{"compound": "Au4MgPt", "space_group": "#38", "method": "r2SCAN", "bulk modulus K [GPa]": 150}
{"compound": "AlRh4Zn3", "space_group": "#229", "method": "PBEsol", "bulk modulus K [GPa]": 204}
{"compound": "TeZn", "method": "PBEsol", "bulk modulus K [GPa]": 51, "experiment": "bulk modulus = 50.9 GPa"}
{"compound": "L10 IrNb", "method": "MACE-MPA-0 (machine-learned potential)", "bulk modulus K [GPa]": 249, "experiment": "bulk modulus = 301 GPa (CuAu type)"}